DFT results

## alpha-ZrSi (Pnma)
r2SCAN, quasi-harmonic to first order, at constant pressure, with the electrons' part, if any results
heat capacity at constant pressure at 300 K by r2SCAN: 44.6 J/(mol K)